Compound & Symmetry & Case & Method & Remark & Result \\
\hline
AsNi₃Sb & P-6m2, No. 187 & (0001) facet & RPBE & - & H adsorption energy (RPBE) -0.05 eV; O adsorption energy (RPBE) 1.12 eV; DFT-RPBE ΔΔE_ads(H − O) -1.18 eV \\
Na₁₅Sn₄ & I-43d, No. 220 & (110) facet & RPBE & relaxed again to a volume 8% larger than its try's & H adsorption energy (RPBE) -0.18 eV; energy of adsorption of OH (GGA-RPBE) -1.28 eV; RPBE adsorption energy of H relative to that of OH 1.09 eV \\
CrIr₃ & I4/mmm, No. 139 & (112) facet & RPBE & - & H adsorption energy (RPBE) -0.45 eV; energy of adsorption of OH (GGA-RPBE) -0.02 eV; RPBE adsorption energy of H relative to that of OH -0.43 eV \\
AsCuGeSe & R3m, No. 160 & (0001) facet & RPBE & - & H adsorption energy (RPBE) 0.41 eV; S adsorption energy (RPBE) 0.57 eV; DFT-RPBE ΔΔE_ads(H − S) -0.15 eV \\